Simulation summary

- Cu2MgO3 [Pmmn], (110) surface: r²SCAN (remark: on (110), next to Cu) r2SCAN H2(g) dissociative chemisorption barrier 0.306 eV, kinetic barrier to dissociation of surface-bound H2 with the r2SCAN meta-GGA 0.42 eV, r²SCAN transition state energy for dissociative chemisorption of H2 0.31 eV